Simulation summary

Q: What does LDA give for AlGa (space group R3̄m)?
A: The volume of the conventional unit cell (hexagonal axes) is 97.83 Å³ and the number of atoms in the cell is 6.

Task: estimate the rev-vdW-DF2 result for Cs₅ClI₄ (space group Immm).
Answer: volume of the conventional unit cell 1094 Å³ and number of atoms in the cell 20

Task: estimate the HSE12s result for Ti₂Ni (space group I4/mcm).
Answer: volume of the conventional unit cell 174.6 Å³ and number of atoms in the cell 12

Q: What does SevenNet-l3i5 (machine-learned potential) give for Ti₄Ir₄SiGe₃ (space group Pm)?
A: The volume of the conventional unit cell is 184.4 Å³ and the number of atoms in the cell is 12.

Task: estimate the r²SCAN result for Fe₂NiPt (space group P4/mmm).
Answer: volume of the conventional unit cell 50.79 Å³, number of formula units Z 1 and volume per atom 12.70 Å³

Q: What does HSE give for Ba₂Ti₃Nb₄O₁₈ (space group P2₁/c)?
A: The volume of the conventional unit cell is 685.8 Å³ and the number of atoms in the cell is 54.

Q: What does r²SCAN give for Ba₄CaTiNb₂O₁₂ (space group R3̄m)?
A: The volume of the conventional unit cell (hexagonal axes) is 852.6 Å³, the number of formula units Z is 3 and the volume per atom is 14.21 Å³.

Task: estimate the r²SCAN result for Pb₃Zn₃WO₆(PO₄)₂ (space group P321).
Answer: volume of the conventional unit cell (23 atoms) 316.2 Å³

Q: What does r2SCANh give for SrLa₂F₈ (space group P4/mmm)?
A: The volume of the conventional unit cell (11 atoms) is 193.4 Å³ and the volume per atom is 17.58 Å³.

Task: estimate the AM05 result for Si₃Ge₂Sn (space group Imm2).
Answer: volume of the conventional unit cell 280.0 Å³ and number of formula units Z 2

Q: What does GGA-PBEsol give for Ca₄TaNbN₆ (space group C2)?
A: The volume of the conventional unit cell is 302.8 Å³ and the number of formula units Z is 2.

Task: estimate the MACE-MPA-0+D3(BJ) (machine-learned potential) result for MgAgPO₄ (space group Cmcm).
Answer: volume of the conventional unit cell 317.5 Å³ and number of atoms in the cell 28

Task: estimate the r2SCAN+rVV10 result for GaAl4Sb5 (space group Imm2).
Answer: volume of the conventional unit cell (20 atoms) 580.8 Å³

Q: What does r²SCAN give for PbZrS3 (space group Pnma)?
A: The volume of the conventional unit cell (Z = 4) is 492.6 Å³.

Q: What does r²SCAN give for TiMnCo₂Rh₂Al₂ (space group P4̄m2)?
A: The volume of the conventional unit cell is 103.5 Å³ and the number of formula units Z is 1.

Task: estimate the PET-OMat-S (machine-learned potential) result for TiW (space group Pm3̄m).
Answer: volume of the conventional unit cell (2 atoms) 32.10 Å³